Computed values

With r²SCAN with HSE06 band edges, we obtain for crystalline Ta3MoN4 on amorphous Al2O3 with 2 O/nm² between them (remark: a learned potential made the glass; doubtful) a Schottky barrier to the valence band of 2.788 eV. With r²SCAN with HSE06 band edges, we obtain for a MnSi gate on HfSiO4 (remark: a learned potential made the glass; doubtful) a Schottky barrier to the valence band of 4.25 eV.